Computed values

Task: estimate the r²SCAN, with HSE06's ε∞ result for Gd3GaO6 [Cmc21].
Answer: max. Gamma-point phonon frequency (incl. LO/TO splitting) 679 cm⁻¹